wurtzite ZnO [P63mc], F on O's site; HSE06 (remark: shallow levels aren't counted); stable charge state for all Fermi levels in the gap: 1 e
zincblende cadmium telluride, Ag-for-Cd substitution next to a Cl-for-Te substitution; HSE06 (remark: shallow levels aren't counted); stable charge state for all Fermi levels in the gap: 0 e
zincblende gallium(III) arsenide [F-43m, No. 216], Zn-for-Ga substitution next to a Li interstitial; HSE06 (remark: shallow levels aren't counted); stable charge state for all Fermi levels in the gap: 0 e
diamond cubic silicon [Fd-3m, No. 227], Ni interstitial; HSE06 (remark: shallow levels aren't counted); stable charge state for all Fermi levels in the gap: 0 e
bixbyite indium(III) oxide, Ge-for-In substitution next to a Zr-for-In substitution; HSE06 (remark: shallow levels aren't counted); stable charge state for all Fermi levels in the gap: 2 e
zinc-blende SiGe [F-43m], interstitial H next to interstitial H, an ordered alloy; HSE06 (remark: shallow levels aren't counted); stable charge state for all Fermi levels in the gap: 0 e